- Fe2NiIr intermetallic (space group Pmmm): DFT-r2SCAN Fe 3d PDOS at E_F (states/eV/Fe atom) 0.72, Ni 3d PDOS at E_F (states/eV/Ni atom) 0.64, Ir 5d PDOS at E_F (states/eV/Ir atom) 0.39
- Ti4HgCdN2 (space group P-6m2): DFT-r2SCAN Ti 3d PDOS at E_F (states/eV/Ti atom) 0.79, Hg 5d PDOS at E_F (states/eV/Hg atom) 0.030, Cd 4d PDOS at E_F (states/eV/Cd atom) 0.015, N 2p PDOS at E_F (states/eV/N atom) 0.044
- Ba3Pd4Zn2In2 intermetallic (space group P-3m1): DFT-r2SCAN Ba 5d PDOS at E_F (states/eV/Ba atom) 0.42, Pd 4d PDOS at E_F (states/eV/Pd atom) 0.11, Zn 3d PDOS at E_F (states/eV/Zn atom) 0.004, In 5s PDOS at E_F (states/eV/In atom) 0.065, In 5p PDOS at E_F (states/eV/In atom) 0.48
- molybdenum gallium germanide MoGaGe (space group Fdd2): DFT-r2SCAN Mo 4d PDOS at E_F (states/eV/Mo atom) 1.47, Ga 4s PDOS at E_F (states/eV/Ga atom) 0.015, Ga 4p PDOS at E_F (states/eV/Ga atom) 0.11, Ge 4s PDOS at E_F (states/eV/Ge atom) 0.017, Ge 4p PDOS at E_F (states/eV/Ge atom) 0.11
- Ni2NbAl intermetallic (space group P63/mmc): DFT-r2SCAN Ni 3d PDOS at E_F (states/eV/Ni atom) 0.51, Nb 4d PDOS at E_F (states/eV/Nb atom) 0.70, Al 3p PDOS at E_F (states/eV/Al atom) 0.25
- Hf2SnB (space group P63/mmc): DFT-r2SCAN Hf 5d PDOS at E_F (states/eV/Hf atom) 0.37, Sn 5s PDOS at E_F (states/eV/Sn atom) 0.018, Sn 5p PDOS at E_F (states/eV/Sn atom) 0.15, B 2p PDOS at E_F (states/eV/B atom) 0.049
- SrAuGa2Al (space group Imm2): DFT-r2SCAN Sr 4d PDOS at E_F (states/eV/Sr atom) 0.32, Au 5d PDOS at E_F (states/eV/Au atom) 0.077, Ga 4s PDOS at E_F (states/eV/Ga atom) 0.045, Ga 4p PDOS at E_F (states/eV/Ga atom) 0.30, Al 3p PDOS at E_F (states/eV/Al atom) 0.28
- barium hafnium copper arsenide BaHfCuAs3 (space group Cmcm): DFT-r2SCAN Ba 5d PDOS at E_F (states/eV/Ba atom) 0.072, Hf 5d PDOS at E_F (states/eV/Hf atom) 0.13, Cu 3d PDOS at E_F (states/eV/Cu atom) 0.11, As 4s PDOS at E_F (states/eV/As atom) 0.003, As 4p PDOS at E_F (states/eV/As atom) 0.23
- 1T-PdTe2: r2SCAN+rVV10 Pd 4d PDOS at E_F (states/eV/Pd atom) 0.31, Te 5s PDOS at E_F (states/eV/Te atom) 0.033, Te 5p PDOS at E_F (states/eV/Te atom) 0.49
- europium zinc arsenide Eu2Zn2As3 (space group C2/m): DFT-r2SCAN Eu 5d PDOS at E_F (states/eV/Eu atom) 0.095, Eu 4f PDOS at E_F (states/eV/Eu atom) 0.26, Zn 3d PDOS at E_F (states/eV/Zn atom) 0.003, As 4s PDOS at E_F (states/eV/As atom) 0.010, As 4p PDOS at E_F (states/eV/As atom) 0.082
- Li5Zn2Al2 (space group P-3m1): DFT-r2SCAN Zn 3d PDOS at E_F (states/eV/Zn atom) 0.007, Al 3p PDOS at E_F (states/eV/Al atom) 0.59
- MoMnPt2 intermetallic (space group P4/mmm): DFT-r2SCAN Mo 4d PDOS at E_F (states/eV/Mo atom) 0.54, Mn 3d PDOS at E_F (states/eV/Mn atom) 0.26, Pt 5d PDOS at E_F (states/eV/Pt atom) 0.25
- lanthanum ruthenium carbide La8Ru2C (space group C2/m): DFT-r2SCAN La 5d PDOS at E_F (states/eV/La atom) 0.91, La 4f PDOS at E_F (states/eV/La atom) 0.078, Ru 4d PDOS at E_F (states/eV/Ru atom) 0.38, C 2p PDOS at E_F (states/eV/C atom) 0.20
- copper tin telluride Cu5Sn2Te7 (space group C2): r2SCAN+rVV10 Cu 3d PDOS at E_F (states/eV/Cu atom) 0.23, Sn 5s PDOS at E_F (states/eV/Sn atom) 0.013, Sn 5p PDOS at E_F (states/eV/Sn atom) 0.052, Te 5s PDOS at E_F (states/eV/Te atom) 0.007, Te 5p PDOS at E_F (states/eV/Te atom) 0.35
- Ca2Pt4InSn3 intermetallic (space group P-4m2): DFT-r2SCAN Ca 3d PDOS at E_F (states/eV/Ca atom) 0.39, Pt 5d PDOS at E_F (states/eV/Pt atom) 0.31, In 5s PDOS at E_F (states/eV/In atom) 0.053, In 5p PDOS at E_F (states/eV/In atom) 0.47, Sn 5s PDOS at E_F (states/eV/Sn atom) 0.051, Sn 5p PDOS at E_F (states/eV/Sn atom) 0.48
- strontium nickel copper antimonide Sr3Ni2Cu2Sb4 (space group P-3m1): r2SCAN+rVV10 Sr 4d PDOS at E_F (states/eV/Sr atom) 0.41, Ni 3d PDOS at E_F (states/eV/Ni atom) 0.87, Cu 3d PDOS at E_F (states/eV/Cu atom) 0.074, Sb 5s PDOS at E_F (states/eV/Sb atom) 0.021, Sb 5p PDOS at E_F (states/eV/Sb atom) 0.44
- lanthanum nickel arsenide LaNi3As2 (space group C2/m): DFT-r2SCAN La 5d PDOS at E_F (states/eV/La atom) 0.64, La 4f PDOS at E_F (states/eV/La atom) 0.10, Ni 3d PDOS at E_F (states/eV/Ni atom) 0.99, As 4s PDOS at E_F (states/eV/As atom) 0.029, As 4p PDOS at E_F (states/eV/As atom) 0.39
- Y3Rh2Cu intermetallic (space group P-3m1): DFT-r2SCAN Y 4d PDOS at E_F (states/eV/Y atom) 0.50, Rh 4d PDOS at E_F (states/eV/Rh atom) 0.27, Cu 3d PDOS at E_F (states/eV/Cu atom) 0.094
- LaPtZn intermetallic (space group Pnma): DFT-r2SCAN La 5d PDOS at E_F (states/eV/La atom) 1.08, La 4f PDOS at E_F (states/eV/La atom) 0.12, Pt 5d PDOS at E_F (states/eV/Pt atom) 0.16, Zn 3d PDOS at E_F (states/eV/Zn atom) 0.008
- neptunium nitride Np2N3 (space group Ia-3): DFT-r2SCAN Np 6d PDOS at E_F (states/eV/Np atom) 0.063, Np 5f PDOS at E_F (states/eV/Np atom) 0.62, N 2p PDOS at E_F (states/eV/N atom) 0.042
- BaPt4Ga4 intermetallic (space group P42/nmc): DFT-r2SCAN Ba 5d PDOS at E_F (states/eV/Ba atom) 0.25, Pt 5d PDOS at E_F (states/eV/Pt atom) 0.23, Ga 4s PDOS at E_F (states/eV/Ga atom) 0.066, Ga 4p PDOS at E_F (states/eV/Ga atom) 0.36
- Ca2YCu9 (space group R-3m): DFT-r2SCAN Ca 3d PDOS at E_F (states/eV/Ca atom) 0.60, Y 4d PDOS at E_F (states/eV/Y atom) 1.16, Cu 3d PDOS at E_F (states/eV/Cu atom) 0.10
- lanthanum copper gallium germanide La2Cu4Ga3Ge (space group P-4m2): DFT-r2SCAN La 5d PDOS at E_F (states/eV/La atom) 0.90, La 4f PDOS at E_F (states/eV/La atom) 0.086, Cu 3d PDOS at E_F (states/eV/Cu atom) 0.14, Ga 4s PDOS at E_F (states/eV/Ga atom) 0.044, Ga 4p PDOS at E_F (states/eV/Ga atom) 0.53, Ge 4s PDOS at E_F (states/eV/Ge atom) 0.039
- Sc2HfGa intermetallic (space group P4/mmm): DFT-r2SCAN Sc 3d PDOS at E_F (states/eV/Sc atom) 0.93, Hf 5d PDOS at E_F (states/eV/Hf atom) 0.98, Ga 4s PDOS at E_F (states/eV/Ga atom) 0.023, Ga 4p PDOS at E_F (states/eV/Ga atom) 0.29